Computed values

Task: estimate the PBEsol result for Nb2TaRu3 [P4/mmm].
Answer: volume of the unit cell 93.13 Å³ and number of formula units Z 1

Q: What does r2SCAN+D4 give for Cu2InAlTe4 [I-4]?
A: The volume of the unit cell is 455.5 Å³ and the number of formula units Z is 2.

Q: What does optB88-vdW give for Nb7Au [P4/mmm]?
A: The volume of the unit cell is 145.5 Å³, the number of formula units Z is 1 and the volume per atom is 18.19 Å³.

Q: What does r2SCAN+D3 give for γ′-Ni3Al [Pm-3m]?
A: The volume of the unit cell is 43.16 Å³, the number of atoms in the cell is 4 and the volume per atom is 10.79 Å³.

Task: estimate the r²SCAN result for LaHfNO2 [Pmma].
Answer: volume of the unit cell (Z = 2) 140.0 Å³

Task: estimate the PBEsol result for MgMn2Hg2Te5 [Imm2].
Answer: volume of the unit cell (Z = 2) 649.2 Å³ and volume per atom 32.46 Å³

Task: estimate the PBE result for Ag2MnV3O8 [R3m] (remark: not the ground state).
Answer: volume of the unit cell (hexagonal axes) 498.4 Å³, number of atoms in the cell 42 and volume per atom 11.87 Å³

Task: estimate the PBEsol result for CaLa2MnO6 [R-3].
Answer: volume of the unit cell (hexagonal axes, 30 atoms) 382.7 Å³ and volume per atom 12.76 Å³

Task: estimate the r²SCAN result for Ir6TeS3 [R3].
Answer: volume of the unit cell (hexagonal axes) 510.1 Å³, number of formula units Z 3 and volume per atom 17.00 Å³

Q: What does r2SCAN+U give for SrCoTc2O6 [R3]?
A: The volume of the unit cell (hexagonal axes) is 348.3 Å³ and the number of formula units Z is 3.

Q: What does SevenNet-l3i5 (machine-learned potential) give for Y2MnCoO6 [P-6m2] (remark: not the ground state)?
A: The volume of the unit cell is 128.0 Å³ and the number of atoms in the cell is 10.

Q: What does r²SCAN give for Nb2GaC [R-3m]?
A: The volume of the unit cell (hexagonal axes) is 175.1 Å³, the number of atoms in the cell is 12 and the volume per atom is 14.59 Å³.

Task: estimate the r2SCAN+rVV10 result for YTiNbMo2O12 [Cm].
Answer: volume of the unit cell (34 atoms) 447.8 Å³

Q: What does r²SCAN give for Au2O3 [Fdd2]?
A: The volume of the unit cell is 531.3 Å³, the number of formula units Z is 8 and the volume per atom is 13.28 Å³.

Task: estimate the PBEsol result for AgPS [Pnma].
Answer: volume of the unit cell 240.9 Å³ and number of formula units Z 4

Q: What does r²SCAN give for AgGa3P2Se2 [P-4m2]?
A: The volume of the unit cell is 179.8 Å³, the number of formula units Z is 1 and the volume per atom is 22.48 Å³.